FePt (Pm-3m) by SCAN (remark: not the ground state) -> magnetic moment 3.55 μB per formula unit
Sc4CSb2 (I4/mmm, No. 139) by GGA-PBEsol -> net moment per formula unit 0.00 μB
ThRh3B (P6_3/mmc, No. 194) by r²SCAN -> total magnetic moment 0.00 μB per formula unit
Ca3(CN2)S2 (C2/m, No. 12) by r²SCAN -> total magnetic moment per formula unit 0.00 μB